At the PET-OMat-S+D3(BJ) (machine-learned potential) level, an isolated sheet of HgGaTeI in P3m1, trigonal (3 layers) shows an energy of cleavage of 0.28 J m-2.

At the PBEsol level, SrB₂S₄ in R3̄, rhombohedral (+3% biaxial strain in the (0001) plane) (remark: doubtful) shows an average electron effective mass of 1.28 m_0.

At the r2SCAN+rVV10 level, NH₄Li(H₂PO₄)₂ in P2₁/c, monoclinic shows an elastic tensor component C11 of 78.7 GPa, an elastic tensor component C12 of 23.8 GPa, an elastic tensor component C13 of 15.1 GPa, an elastic tensor component C22 of 57.2 GPa, an elastic tensor component C23 of 22.5 GPa and an elastic tensor component C33 of 65.9 GPa.

At the r2SCAN level, Li₂CuF₆ in Pnnm, orthorhombic shows an avg. Bader charge (Li) of 0.92 e, an avg. Bader charge (Cu) of 1.83 e and an avg. Bader charge (F) of -0.61 e.

According to r2SCAN+rVV10 with HSE06 band edges, an In(101) coating on LiTaO₃(101̄0) has an n-type barrier height of 1.16 eV.

According to PBEsol, a neutral Nb interstitial in Fr2NbF6 in P-3m1 (27-atom cell, from the pure elements) has an E_f of 4.96 eV.

At the r2SCAN+rVV10 level, C₁₀H₁₀Cl₂N₂O in P1̄, triclinic shows a distance to the convex hull of 336 meV atom⁻¹, an energy of cohesion of 4.75 eV per atom and a D_calc of 1.52 g cm⁻³.

According to r2SCAN+rVV10, C₁₀H₄Cl₈N₂Zn in P4₂nm, tetragonal has an electron density-of-states effective mass of 4.1 m_0, a N_C (300 K) of 2.1e+20 cm^-3, a gap to the next-higher conduction band of 0.00 eV, a hole effective mass of 17 m_0, a density of states effective mass of holes of 11 m_0 and a N_v at 300 K of 9.3e+20 cm^-3.

According to SCAN, YAlN2 in P3m1 has a formation energy per atom of -1.47 eV per atom.

According to r2SCAN, Pd₄CuH₂ in Immm, orthorhombic has a bulk modulus B_0 of 163 GPa.

At the r2SCAN level, NbRhSn half-Heusler shows a total (electronic + ionic) dielectric constant of 31.5.

At the r2SCAN level, BaCO₃ in C2/c, monoclinic shows a first moment of the normalized barium partial phonon density of states of 98 cm-1, a first moment of the normalized carbon partial phonon density of states of 996 cm-1 and a first moment of the normalized oxygen partial phonon density of states of 468 cm-1.

According to r2SCAN, Y₂NiRu₃ in R3̄m, rhombohedral has an electric field gradient V_zz at Y of -2.08 ×10²¹ V/m², a η of the EFG at Y of 0.00, an electric field gradient V_zz at Ni of -1.88 ×10²¹ V/m², a η of the EFG at Ni of 0.00, a Ni NQCC (absolute value) of 7.38 MHz and a highest-frequency Ni NQR line of 3.69 MHz.

According to r2SCAN, the (112) surface plane of LaGa₂Al₂ in I4/mmm, tetragonal has a workfunction of 3.91 eV.

According to SCAN, AuCu3-type TmPt₃ (remark: 4f moments left out) has a magnetic moment of 0.00 Bohr magnetons per atom.

According to WC, LiTiPtGa in F4̄3m, cubic has a calculated bandgap energy of 1.13 eV.

At the HSE06 level, thortveitite-type In₂Si₂O₇ shows a calculated smallest direct band-gap energy E_g,dir of 4.78 eV and a calculated energy gap including spin-orbit interaction of 4.71 eV.

According to r2SCAN+rVV10, Cs₂SnI₃Cl in Immm, orthorhombic has an electric field gradient V_zz at Cl of 10.9 ×10²¹ V/m², a η of the EFG at Cl of 0.12, a Cl NQCC (absolute value) of 21.5 MHz and a highest-frequency Cl NQR line of 10.8 MHz.

At the r2SCAN and r2SCAN+rVV10 level, CsI₂Br in Pnma, orthorhombic shows a high-frequency dielectric constant of 4.10, an ε_0 − ε_∞ of 3.07, a refractive index of 2.02, a Δn of 0.578, an optical reflectivity at photon energies below E_g of 0.115 and an electronic polarizability of 20.6 Å³ per formula unit.

According to r2SCAN, Ti₄InC₃ in P6₃/mmc, hexagonal has a carbon 2p occupation number per atom of 3.4 and a centre of gravity of the occupied C 2p states with respect to the Fermi energy of -3.35 eV.

According to r2SCAN+rVV10, Ga₂SiTe in I4̄2d, tetragonal has a modulus of elasticity in shear of 36 GPa and a Young's modulus E of 89 GPa.

At the r2SCAN level, an interstitial F atom (Fᵢ) in Cu₇Si in Fm3̄m, cubic (remark: sensitive to the k-mesh, with the framework broken) shows a binding energy for single-F insertion of 0.08 eV.

According to r2SCAN, MgCd₅Te₆ in C222, orthorhombic (+4.5% shear strain between [010] and [001]) has an E_strained − E_unstrained of 4.348 meV atom⁻¹ and a shear stress σ_s of 0.885 GPa.

At the r2SCAN+rVV10 level, Ag₃VSe₄ in P4̄3m, cubic shows a max. phonon frequency of 318 cm-1, a frequency of the uppermost LO branch as q → 0 of 310 cm-1, a phonon band center of 146 cm-1, a Debye temperature θ_D from the average phonon frequency of 279 K, a widest phononic band gap of 89 cm-1 and a zero-point vibrational energy of 27.1 meV atom⁻¹.

At the r2SCAN level, Ba₂GeO₄ in P2₁/m, monoclinic shows a m*_h,b of 2.7 m_0 and an effective hole mass m_h parallel to [101] of 7.3 m_0.

According to r2SCAN+U, SrMn(PO₄)₂ in P1̄, triclinic has a local magnetic moment on Mn of 2.64 μB.

According to HSE06, the O–P complex (O_C–P_Si) in 4H-SiC has an association energy for E_F at the VBM (energy cost of separating the pair) of -1.71 eV, an association energy for E_F at midgap (energy cost of separating the pair) of 0.26 eV, an association energy for E_F at the CBM (energy cost of separating the pair) of 1.57 eV and an association energy for neutral defects (energy cost of separating the pair) of 1.57 eV.

According to r2SCAN, amorphous Hf72Ta19Nb9 oxide (remark: a learned potential made the glass) has a low-frequency dielectric constant of 19.639.

According to r2SCAN, Sc₅Si₃ in I4/mcm, tetragonal has a T_MFA of 175 K, a Weiss constant θ of 167 K and a bandwidth of spin-wave excitations of 445 meV.

According to r2SCAN + spin-orbit coupling, CdZnSe2 in Cm has an undoped electrical conductivity over relaxation time along the best-conducting direction at 900 K of 0.0020 ×10¹⁸ per Ω m s, a second-largest eigenvalue of the σ/τ tensor at zero doping and 900 K of 0.0020 ×10¹⁸ per Ω m s and an intrinsic conductivity per relaxation time σ/τ at 900 K along the least conductive axis of 0.0019 ×10¹⁸ per Ω m s.

At the r2SCAN level, PdAu₂Sn₃ in R3̄c, rhombohedral shows a ρλ figure of merit along the worst transport axis of 13.6 ×10⁻¹⁶ Ω m².

At the r2SCAN level, KPdNb₃O₉ in Pnc2, orthorhombic shows a magnetic moment of 0.00 Bohr magnetons per atom.